Simulation summary

Formula & Space group & Method & Result \\
\hline
VMoO₅ & Amm2, No. 38 & vdW-DF-C09 & unit-cell volume 172.2 Å³; number of atoms in the cell 14 \\
Ba₈LaYN₁₀ & P4, No. 75 & DFT (PBEsol) & unit-cell volume (20 atoms) 410.6 Å³ \\
CoNi₂Al₂ & I4/mmm, No. 139 & r2SCAN meta-GGA & unit-cell volume (10 atoms) 112.6 Å³; volume per atom 11.26 Å³ \\
TiPtS₂Se₂ & Pm, No. 6 & rev-vdW-DF2 & unit-cell volume 247.2 Å³; number of atoms in the cell 12 \\
orthorhombic ZnGeN₂ & - & RPBE & unit-cell volume (16 atoms) 192.5 Å³; volume per atom 12.03 Å³ \\
NbO2 & C2/m & DFT (PBE) & unit-cell volume (Z = 8) 330.3 Å³ \\
FeAl₂O₄ spinel & - & r2SCAN meta-GGA & unit-cell volume (Z = 8) 538.2 Å³ \\
Mg4Nb2O9 & P-3c1 & r2SCAN+D3 & unit-cell volume 319.2 Å³; number of atoms in the cell 30 \\